Simulation summary

CdHg2Te3 [Cc] by r2SCAN meta-GGA → e-ph coupling parameter for 0.1 doped holes per atom using the r²SCAN functional 0.24, logarithmic average phonon frequency ω_log at 0.1 holes per atom in r2SCAN 4.9 meV, anisotropic Tc at a doping of 0.1 holes per atom (r2SCAN) 0.0 K, r2SCAN Tc for p-type doping of 0.1 holes per atom 0.0 K
CdMg2Te3 [Cc] by r2SCAN meta-GGA → e-ph coupling parameter for 0.1 doped holes per atom using the r²SCAN functional 0.49, logarithmic average phonon frequency ω_log at 0.1 holes per atom in r2SCAN 4.8 meV, anisotropic Tc at a doping of 0.1 holes per atom (r2SCAN) 0.4 K, r2SCAN Tc for p-type doping of 0.1 holes per atom 0.4 K